DFT results

We ran r2SCAN meta-GGA on orthorhombic LaTiNbO₆ [#33] and found that its net magnetic moment per f.u. is 0.00 μ_B.
We ran r2SCAN meta-GGA on cubic MnCo₂ [#227] and found that its total magnetic moment per formula unit is 7.39 μB.
We ran r2SCAN+U on VOBrF [P4mm] and found that its total magnetic moment is 0.00 μB per formula unit.
When Y2TcRuI [P63mc] is calculated with r2SCAN+rVV10, the total magnetic moment is 0.00 μB/formula unit.